ordered Hg$_{0.5}$Cd$_{0.5}$Te$_{0.5}$Se$_{0.5}$ (space group R3m, rhombohedral), F at the Te position, in the growth limit that most favours this defect / r2SCAN+rVV10 with HSE06 band edges (remark: further charges may be stable) / formation energy (charge +1, Fermi level at VBM) 0.98 eV / formation energy (charge -1, Fermi level at VBM) 1.69 eV
Zn3O2 (space group C2221) / DFT-r2SCAN / volume per atom 12.6 Å^3/atom
HfNbN$_{2}$ (hafnium niobium nitride) (space group Fd-3m, cubic) / DFT-PBEsol / modulus of rigidity (G) 165 GPa / Young modulus 419 GPa
ScMnRu$_{2}$C (scandium manganese ruthenium carbide) (space group P4/mmm, tetragonal) / DFT-r2SCAN / magnetic moment 0.00 μB/atom
In$_{5}$C$_{10}$F$_{8}$ (space group P-1, triclinic), spin-unpolarized / r2SCAN+rVV10 / E$_{f}$ -1.29 eV atom⁻¹
α-PbO2-type SnO2 (space group Pbcn), Sn vacancy / r2SCAN with HSE06 band edges / number of unpaired electrons in the +2 charge state 0.00 / number of unpaired electrons in the +1 charge state 1 / number of unpaired electrons in the 0 charge state 0.00 / number of unpaired electrons in the -3 charge state 1 / number of unpaired electrons in the -4 charge state 0.00
Zn$_{2}$GaSbO$_{6}$ (space group R3, rhombohedral) / r2SCAN + SOC / E$_{g}$ (r2SCAN+SOC) 2.24 eV
NbZnGaAl (space group I-4m2) / DFT-r2SCAN / modulus of rigidity (G) 83.6 GPa / Young modulus 207 GPa / lateral contraction ratio ν 0.24 / ρ 6.76 g/cm3 / bulk modulus (K) 133 GPa / universal anisotropy index A^U 2.1
Cu$_{3}$RhO$_{6}$ (copper rhodium oxide) (space group R3, rhombohedral) / DFT-HSE06 / highest Cu on-site moment magnitude within atom-centered spheres 1.01 μB / highest O on-site moment magnitude within atom-centered spheres 0.17 μB / highest Rh on-site moment magnitude within atom-centered spheres 0.11 μB
HfSnSSe$_{3}$ (space group P3m1, trigonal), at 1.5 GPa / r2SCAN+rVV10 / lowest ω$_{opt}$(Γ) (< 0 if imaginary) 25.88 cm^-1
Nb$_{4}$ZnC$_{2}$P (space group P-6m2, hexagonal) / optB86b-vdW / theoretical energy gap 0.00 eV
NaAc$_{2}$MnO$_{6}$ (sodium actinium manganese oxide) (space group P2$_{1}$/c, monoclinic) / r2SCAN+U / theoretical width of the forbidden gap in the insulating spin sub-band 3.74 eV
Sm-Cd-Ga compound SmCdGa (space group P-62m, hexagonal) / DFT-r2SCAN / absorption cross section per unit volume of a small sphere in water from 400 to 700 nm 12 μm²/μm³ / absorption cross section per unit volume of a small sphere in water from 700 to 1350 nm 3.9 μm²/μm³
RbAg$_{2}$Cd$_{2}$Cl$_{7}$ (rubidium silver cadmium chloride) (space group I4/mmm, tetragonal) / DFT-HSE06 / theoretical minimum vertical gap between the valence and conduction bands 3.83 eV / theoretical E$_{gap}$ with SO coupling 2.24 eV
RuOsP$_{4}$ (ruthenium osmium phosphide) (space group P2/m, monoclinic) / DFT-r2SCAN / atomisation energy per atom including spin-orbit effects 5.21 eV atom⁻¹
Ti4Ir7Si6 (space group Im-3m) / DFT-r2SCAN / bare Drude plasma energy 2.06 eV / lowest plasmon energy 22.95 eV / opaque-surface solar absorptance α$_{sol}$ 49 % / T$_{lum}$ (film thickness 10 nm) 17 % / mean imaginary dielectric constant ε₂ due to interband transitions at wavelengths of 800 to 2500 nm 13